Simulation summary

With HSE06 + spin-orbit coupling, we obtain for Ca3BiP (Pnma) a undoped carriers of each sign (600 K) of 2.5e+14 per cm³ and a undoped carriers of each sign (900 K) of 3e+16 per cm³.

With r2SCAN + spin-orbit coupling, we obtain for ZrRh3B (Pm-3m) (remark: The undoped crystal's own electrons and holes change the coefficient by 10 μV/K or more up to 10²⁰ per cm³ at 300 K, up to 10²⁰ at 600 K and up to 10²¹ at 900 K, and the second set's often at heavier doping and lower temperature too. Those values, of which some even have their sign reversed, hang on the overlap, and on giving electrons and holes the same relaxation time. r2SCAN can close a real gap. HSE06 gives these bands no gap) a undoped carriers of each sign (300 K) of 8.3e+19 per cm³, a undoped carriers of each sign (600 K) of 1e+20 per cm³ and a undoped carriers of each sign (900 K) of 1.5e+20 per cm³.

With HSE06 + spin-orbit coupling, we obtain for Ag2MgSnS4 (P-42m) a undoped carriers of each sign (900 K) of 3.8e+15 per cm³.

Calculations on marcasite-type FeSe2 (Pnnm) with r2SCAN + spin-orbit coupling (remark: The undoped crystal's own electrons and holes change the coefficient by 10 μV/K or more up to 10¹⁸ per cm³ at 600 K and up to 10¹⁹ at 900 K, and the second set's often at heavier doping and lower temperature too. Those values hang on the gap, and on giving electrons and holes the same relaxation time. r2SCAN usually makes a gap too narrow) yield a undoped carriers of each sign (600 K) of 1.4e+17 per cm³ and a undoped carriers of each sign (900 K) of 4.4e+18 per cm³.

With r2SCAN + spin-orbit coupling, we obtain for Ag2HgSiTe3Se (Cm) (remark: The undoped crystal's own electrons and holes change the coefficient by 10 μV/K or more up to 10¹⁸ per cm³ at 600 K and up to 10¹⁹ at 900 K, and the second set's often at heavier doping and lower temperature too. Those values, of which some even have their sign reversed, hang on the gap, and on giving electrons and holes the same relaxation time. r2SCAN usually makes a gap too narrow. HSE06 gives these bands a gap of 0.83 eV) a undoped carriers of each sign (300 K) of 8e+14 per cm³, a undoped carriers of each sign (600 K) of 2.5e+17 per cm³ and a undoped carriers of each sign (900 K) of 2.8e+18 per cm³.

Calculations on MgTa2N4 (Cmcm) with HSE06 + spin-orbit coupling yield a undoped carriers of each sign (600 K) of 1.5e+14 per cm³ and a undoped carriers of each sign (900 K) of 2.2e+16 per cm³.

Calculations on CuNbO3 (P2_1/c) with r2SCAN + spin-orbit coupling (remark: The undoped crystal's own electrons and holes change the coefficient by 10 μV/K or more up to 10¹⁸ per cm³ at 600 K and up to 10²⁰ at 900 K, and the second set's often at heavier doping and lower temperature too. Those values, of which some even have their sign reversed, hang on the gap, and on giving electrons and holes the same relaxation time. r2SCAN usually makes a gap too narrow. HSE06 gives these bands a gap of 1.80 eV) yield a undoped carriers of each sign (600 K) of 2e+17 per cm³ and a undoped carriers of each sign (900 K) of 5.8e+18 per cm³.

With r2SCAN + spin-orbit coupling, we obtain for Sr5Bi3F (I4/mcm) (remark: The undoped crystal's own electrons and holes change the coefficient by 10 μV/K or more up to 10¹⁸ per cm³ at 300 K, up to 10¹⁹ at 600 K and up to 10¹⁹ at 900 K, and the second set's often at heavier doping and lower temperature too. Those values hang on the gap, and on giving electrons and holes the same relaxation time. r2SCAN usually makes a gap too narrow. HSE06 gives these bands a gap of 0.01 eV) a undoped carriers of each sign (300 K) of 2.3e+17 per cm³, a undoped carriers of each sign (600 K) of 2.4e+18 per cm³ and a undoped carriers of each sign (900 K) of 1e+19 per cm³.

Calculations on BaGe7P12 (R-3) with r2SCAN + spin-orbit coupling (remark: The undoped crystal's own electrons and holes change the coefficient by 10 μV/K or more up to 10¹⁸ per cm³ at 900 K, and the second set's often at heavier doping and lower temperature too. Those values hang on the gap, and on giving electrons and holes the same relaxation time. r2SCAN usually makes a gap too narrow. HSE06 gives these bands a gap of 1.62 eV) yield a undoped carriers of each sign (900 K) of 1.4e+17 per cm³.

Calculations on orthorhombic Bi2S3 with HSE06 + spin-orbit coupling yield a undoped carriers of each sign (900 K) of 2.5e+16 per cm³.

With r2SCAN + spin-orbit coupling, we obtain for LaTiO2N (I2_12_12_1) a undoped carriers of each sign (900 K) of 1.7e+16 per cm³.

Calculations on sylvanite AgAuTe4 with HSE06 + spin-orbit coupling yield a undoped carriers of each sign (300 K) of 1.5e+18 per cm³, a undoped carriers of each sign (600 K) of 9.5e+18 per cm³ and a undoped carriers of each sign (900 K) of 3e+19 per cm³.

Calculations on BaPtS2 (Cmcm) with r2SCAN + spin-orbit coupling (remark: The undoped crystal's own electrons and holes change the coefficient by 10 μV/K or more up to 10¹⁹ per cm³ at 300 K, up to 10²⁰ at 600 K and up to 10²⁰ at 900 K, and the second set's often at heavier doping and lower temperature too. Those values, of which some even have their sign reversed, hang on the gap, and on giving electrons and holes the same relaxation time. r2SCAN usually makes a gap too narrow. HSE06 gives these bands a gap of 0.92 eV) yield a undoped carriers of each sign (300 K) of 9.5e+17 per cm³, a undoped carriers of each sign (600 K) of 2.3e+19 per cm³ and a undoped carriers of each sign (900 K) of 8.9e+19 per cm³.

Calculations on BiSbTe2S (R3m) with HSE06 + spin-orbit coupling yield a undoped carriers of each sign (300 K) of 2.3e+17 per cm³, a undoped carriers of each sign (600 K) of 1.6e+18 per cm³ and a undoped carriers of each sign (900 K) of 6.4e+18 per cm³.

With HSE06 + spin-orbit coupling, we obtain for Cd2SeS (P-4m2) a undoped carriers of each sign (900 K) of 7.6e+14 per cm³.

Calculations on Bi2MgSe4 (R-3m) with r2SCAN + spin-orbit coupling (remark: The undoped crystal's own electrons and holes change the coefficient by 10 μV/K or more up to 10¹⁸ per cm³ at 600 K and up to 10¹⁹ at 900 K, and the second set's often at heavier doping and lower temperature too. Those values, of which some even have their sign reversed, hang on the gap, and on giving electrons and holes the same relaxation time. r2SCAN usually makes a gap too narrow. HSE06 gives these bands a gap of 0.51 eV) yield a undoped carriers of each sign (300 K) of 2.2e+15 per cm³, a undoped carriers of each sign (600 K) of 3.4e+17 per cm³ and a undoped carriers of each sign (900 K) of 2.8e+18 per cm³.

Calculations on Ca2GaGeP (P2_1/m) with r2SCAN + spin-orbit coupling (remark: The undoped crystal's own electrons and holes change the coefficient by 10 μV/K or more up to 10¹⁹ per cm³ at 300 K, up to 10¹⁹ at 600 K and up to 10²⁰ at 900 K, and the second set's often at heavier doping and lower temperature too. Those values hang on the gap, and on giving electrons and holes the same relaxation time. r2SCAN usually makes a gap too narrow. HSE06 gives these bands a gap of 0.34 eV) yield a undoped carriers of each sign (300 K) of 3.3e+18 per cm³, a undoped carriers of each sign (600 K) of 2.1e+19 per cm³ and a undoped carriers of each sign (900 K) of 5.3e+19 per cm³.

With r2SCAN + spin-orbit coupling, we obtain for CaZnSn (P63mc) (remark: The undoped crystal's own electrons and holes change the coefficient by 10 μV/K or more up to 10²⁰ per cm³ at 300 K, up to 10²⁰ at 600 K and up to 10²⁰ at 900 K, and the second set's often at heavier doping and lower temperature too. Those values, of which some even have their sign reversed, hang on the overlap, and on giving electrons and holes the same relaxation time. r2SCAN can close a real gap) a undoped carriers of each sign (300 K) of 2.6e+20 per cm³, a undoped carriers of each sign (600 K) of 2.8e+20 per cm³ and a undoped carriers of each sign (900 K) of 3.2e+20 per cm³.

With r2SCAN + spin-orbit coupling, we obtain for BiMgO3 (Pnma) (remark: The undoped crystal's own electrons and holes change the coefficient by 10 μV/K or more up to 10²¹ per cm³ at 300 K, up to 10²¹ at 600 K and up to 10²¹ at 900 K, and the second set's often at heavier doping and lower temperature too. Those values hang on the overlap, and on giving electrons and holes the same relaxation time. r2SCAN can close a real gap. HSE06 gives these bands no gap) a undoped carriers of each sign (300 K) of 3.5e+20 per cm³, a undoped carriers of each sign (600 K) of 7.5e+20 per cm³ and a undoped carriers of each sign (900 K) of 1.2e+21 per cm³.

Calculations on AgCuGa2Se4 (I-4) with HSE06 + spin-orbit coupling yield a undoped carriers of each sign (900 K) of 8.3e+15 per cm³.

Calculations on fcc LaH3 with HSE06 + spin-orbit coupling yield a undoped carriers of each sign (300 K) of 2.2e+17 per cm³, a undoped carriers of each sign (600 K) of 4.9e+18 per cm³ and a undoped carriers of each sign (900 K) of 1.8e+19 per cm³.

With HSE06 + spin-orbit coupling, we obtain for YNbN2 (P6_3/mmc) a undoped carriers of each sign (300 K) of 8.3e+15 per cm³, a undoped carriers of each sign (600 K) of 7.6e+17 per cm³ and a undoped carriers of each sign (900 K) of 4.6e+18 per cm³.

With r2SCAN + spin-orbit coupling, we obtain for Pd3Bi2S2 (C2/m) (remark: The undoped crystal's own electrons and holes change the coefficient by 10 μV/K or more up to 10²¹ per cm³ at 300 K, up to 10²¹ at 600 K and up to 10²¹ at 900 K, and the second set's often at heavier doping and lower temperature too. Those values, of which some even have their sign reversed, hang on the overlap, and on giving electrons and holes the same relaxation time. r2SCAN can close a real gap. HSE06 gives these bands no gap) a undoped carriers of each sign (300 K) of 1.5e+21 per cm³, a undoped carriers of each sign (600 K) of 1.6e+21 per cm³ and a undoped carriers of each sign (900 K) of 1.7e+21 per cm³.

With HSE06 + spin-orbit coupling, we obtain for TiCoAs (Pnma) a undoped carriers of each sign (300 K) of 2.3e+20 per cm³, a undoped carriers of each sign (600 K) of 3.7e+20 per cm³ and a undoped carriers of each sign (900 K) of 5.8e+20 per cm³.

Calculations on Ag4Bi3InS8 (R-3m) with r2SCAN + spin-orbit coupling (remark: The undoped crystal's own electrons and holes change the coefficient by 10 μV/K or more up to 10²⁰ per cm³ at 300 K, up to 10²¹ at 600 K and up to 10²¹ at 900 K, and the second set's often at heavier doping and lower temperature too. Those values hang on the overlap, and on giving electrons and holes the same relaxation time. r2SCAN can close a real gap. HSE06 gives these bands a gap of 0.06 eV) yield a undoped carriers of each sign (300 K) of 7e+19 per cm³, a undoped carriers of each sign (600 K) of 9e+19 per cm³ and a undoped carriers of each sign (900 K) of 1.2e+20 per cm³.

Calculations on IrSe2 (Pnma) with HSE06 + spin-orbit coupling yield a undoped carriers of each sign (300 K) of 4.2e+20 per cm³, a undoped carriers of each sign (600 K) of 5.4e+20 per cm³ and a undoped carriers of each sign (900 K) of 7e+20 per cm³.

With r2SCAN + spin-orbit coupling, we obtain for AgInTe2 (I-42d) (remark: The undoped crystal's own electrons and holes change the coefficient by 10 μV/K or more up to 10¹⁸ per cm³ at 600 K and up to 10¹⁹ at 900 K, and the second set's often at heavier doping and lower temperature too. Those values, of which some even have their sign reversed, hang on the gap, and on giving electrons and holes the same relaxation time. r2SCAN usually makes a gap too narrow. HSE06 gives these bands a gap of 0.79 eV) a undoped carriers of each sign (300 K) of 6.5e+14 per cm³, a undoped carriers of each sign (600 K) of 1.3e+17 per cm³ and a undoped carriers of each sign (900 K) of 1e+18 per cm³.

With r2SCAN + spin-orbit coupling, we obtain for HgGa4Sb4Te (R3m) (remark: The undoped crystal's own electrons and holes change the coefficient by 10 μV/K or more up to 10¹⁸ per cm³ at 300 K, up to 10¹⁹ at 600 K and up to 10¹⁹ at 900 K, and the second set's often at heavier doping and lower temperature too. Those values, of which some even have their sign reversed, hang on the gap, and on giving electrons and holes the same relaxation time. r2SCAN can close a real gap. HSE06 gives these bands a gap of 0.34 eV) a undoped carriers of each sign (300 K) of 1.9e+17 per cm³, a undoped carriers of each sign (600 K) of 1.3e+18 per cm³ and a undoped carriers of each sign (900 K) of 5.5e+18 per cm³.

Calculations on Sc3SnB (Pm-3m) with r2SCAN + spin-orbit coupling (remark: The undoped crystal's own electrons and holes change the coefficient by 10 μV/K or more up to 10²¹ per cm³ at 300 K, up to 10²¹ at 600 K and up to 10²¹ at 900 K, and the second set's often at heavier doping and lower temperature too. Those values hang on the overlap, and on giving electrons and holes the same relaxation time. r2SCAN can close a real gap. HSE06 gives these bands no gap) yield a undoped carriers of each sign (300 K) of 3.1e+20 per cm³, a undoped carriers of each sign (600 K) of 4.7e+20 per cm³ and a undoped carriers of each sign (900 K) of 6.7e+20 per cm³.

Calculations on Tb3WB7 (Cmcm) with HSE06 yield a undoped carriers of each sign (300 K) of 1.7e+20 per cm³, a undoped carriers of each sign (600 K) of 3.2e+20 per cm³ and a undoped carriers of each sign (900 K) of 5.4e+20 per cm³.

Calculations on Sr4Sn4O11 (Pm) with r2SCAN + spin-orbit coupling (remark: The undoped crystal's own electrons and holes change the coefficient by 10 μV/K or more up to 10¹⁹ per cm³ at 600 K and up to 10²⁰ at 900 K, and the second set's often at heavier doping and lower temperature too. Those values, of which some even have their sign reversed, hang on the gap, and on giving electrons and holes the same relaxation time. r2SCAN usually makes a gap too narrow. HSE06 gives these bands a gap of 0.64 eV) yield a undoped carriers of each sign (300 K) of 4.3e+16 per cm³, a undoped carriers of each sign (600 K) of 2.4e+18 per cm³ and a undoped carriers of each sign (900 K) of 1.2e+19 per cm³.

With r2SCAN + spin-orbit coupling, we obtain for 3R-CaGe2 (remark: The undoped crystal's own electrons and holes change the coefficient by 10 μV/K or more up to 10²⁰ per cm³ at 300 K, up to 10²⁰ at 600 K and up to 10²⁰ at 900 K, and the second set's often at heavier doping and lower temperature too. Those values, of which some even have their sign reversed, hang on the overlap, and on giving electrons and holes the same relaxation time. r2SCAN can close a real gap) a undoped carriers of each sign (300 K) of 4.5e+20 per cm³, a undoped carriers of each sign (600 K) of 4.7e+20 per cm³ and a undoped carriers of each sign (900 K) of 5.1e+20 per cm³.